WCoRh₂ (#38) was studied in DFT-r2SCAN, where its energy above hull equals 49 meV/atom, its cohesive energy equals 6.04 eV/atom, its states at Fermi level equals 0.48 per eV per atom, its unenhanced Sommerfeld coefficient equals 4.52 mJ/(mol K²), its density equals 13.89 g/cm³ and its formation energy with spin-orbit coupling equals -0.142 eV/atom.
Sc5Zn24 (I-43m) was studied in DFT-r2SCAN, where its energy above hull equals 34 meV/atom, its cohesive energy equals 2.16 eV/atom, its states at Fermi level equals 0.30 per eV per atom, its unenhanced Sommerfeld coefficient equals 20.6 mJ/(mol K²) and its density equals 6.64 g/cm³.